DFT results

Formula, Space group, Case, Functional, Longest H–neighbour distance in the first coordination sphere [Å]
C20H16Br4FeS8Se8, P-1, -0.5% uniaxial strain along [010], rVV10, 1.100